derived from AMSET without the carriers' screening of phonons (r²SCAN's bands fitted to HSE06's, with spin-orbit coupling), and from the phonons' Boltzmann equation (r²SCAN+rVV10) gives monoclinic Cd2Sn2SbP3 in C2 a peak n-type ZT at room temperature with the calculated lattice thermal conductivity of 0.03.